At the PET-OMat-S (machine-learned potential) level, SnHg₂Cu₄GeS₈ in Amm2, #38 shows a unit cell volume of 676.6 Å³, a number of formula units Z of 2 and a volume per atom of 21.14 Å³.
At the WC level, TiO₂ in P3₁21, #152 shows a conventional cell volume (9 atoms) of 175.2 Å³.
At the r2SCAN+rVV10 level, BaSnSb2 in P21/m shows a volume of the conventional unit cell (Z = 2) of 274.8 Å³.
At the DFT-r2SCAN level, Ta4GaC2S in P-6m2 shows a unit-cell volume of 111.1 Å³ and a number of formula units Z of 1.
At the Stillinger-Weber (force field) level, Cd4ZnSSe4 in Imm2 shows a unit-cell volume of 521.0 Å³ and a number of formula units Z of 2.
According to AM05, half-Heusler PtHfGe has a unit cell volume of 228.2 Å³ and a number of atoms in the cell of 12.
According to SevenNet-0+D3(BJ) (machine-learned potential), WZ AlAs has a unit cell volume (Z = 2) of 91.29 Å³.
At the DFT-PBEsol level, CrWO₆ in Cmmm, #65 shows a cell volume V (Z = 6) of 662.7 Å³ and a volume per atom of 13.81 Å³.
At the DFT (LDA) level, TaCo2Al3 in P4/mmm shows a cell volume of 75.70 Å³, a number of formula units Z of 1 and a volume per atom of 12.62 Å³.
At the DFT-r2SCAN level, Ni₅Fe₂Zr₂ in C2/m, #12 shows a volume of the unit cell of 471.2 Å³ and a number of formula units Z of 4.
According to DFT-PBEsol, Zr2Fe in I4/mcm has a volume of the conventional unit cell of 215.5 Å³ and a number of formula units Z of 4.
At the DFT-r2SCAN level, Ga₅Pt₂Sc₄ in P2/m, #10 shows a unit cell volume of 200.9 Å³ and a number of atoms in the cell of 11.
According to EAM (force field), PtCu in P4/mmm, #123 has a volume of the conventional unit cell of 79.92 Å³, a number of formula units Z of 3 and a volume per atom of 13.32 Å³.
At the vdW-DF3-opt2 level, W2Al2S5O3 in Imm2 shows a cell volume V of 364.3 Å³ and a number of formula units Z of 2.
At the r2SCAN+rVV10 level, Bi₃Sc in R3̄m, #166 shows a unit cell volume (hexagonal axes) of 366.4 Å³ and a number of atoms in the cell of 12.
At the DFT-r2SCAN level, In₄Rh₂YCa in Amm2, #38 shows a volume of the conventional unit cell (Z = 2) of 349.6 Å³.
According to PET-MAD-S 1.6 (machine-learned potential), TlBa₂AgI₆ in R3, #146 has a cell volume V (hexagonal axes) of 1391 Å³ and a number of atoms in the cell of 30.
At the rev-vdW-DF2 level, As2Se3 in Pnma (remark: doubtful: it relaxed to a cell whose proportions differ from the given one's by over 8%) shows a cell volume V (20 atoms) of 501.6 Å³ and a volume per atom of 25.08 Å³.
According to DFT-HSE06, Cu₂Ag in Cmcm, #63 has a cell volume of 168.1 Å³ and a number of atoms in the cell of 12.
According to DFT-r2SCAN, Ni₃Zr₂Si₅ in Ibam, #72 has a unit-cell volume of 550.8 Å³, a number of formula units Z of 4 and a volume per atom of 13.77 Å³.
At the r2SCAN+U level, MnNi₃Mg₃O₈ in R3̄m, #166 shows a cell volume V (hexagonal axes, Z = 3) of 437.4 Å³.
At the MACE-MPA-0 (machine-learned potential) level, Re2Ir3Zn in P4/mmm shows a cell volume (Z = 1) of 87.01 Å³.
According to PET-OMat-S (machine-learned potential), CoRhAl2 in P4/mmm has a cell volume (Z = 1) of 50.61 Å³.
At the MACE-MPA-0 (machine-learned potential) level, Ga₄Rh₅Ti in P4/mmm, #123 (remark: doubtful: it relaxed to a cell whose proportions differ from the given one's by over 8%) shows a unit cell volume of 141.4 Å³ and a number of formula units Z of 1.